Al2B2N3P (space group P-6m2) / rVV10 / cell volume V (8 atoms) 126.0 Å³